Simulation summary

ordered TaAl0.5Ga0.5B (Pm, #6) by HSE => unit cell volume (6 atoms) 74.73 Å³, volume per atom 12.45 Å³
Mo2Cl7 (Cmm2, #35) by r2SCAN+U+rVV10 => cell volume V 491.9 Å³, number of atoms in the cell 18
clinopyroxene MgGeO3 (C2/c, #15) by rigid-ion Morse (force field) => volume of the unit cell 464.3 Å³, number of atoms in the cell 40
WSe3 (C2/m, #12) by GGA-PBEsol => cell volume V (16 atoms) 359.8 Å³, volume per atom 22.49 Å³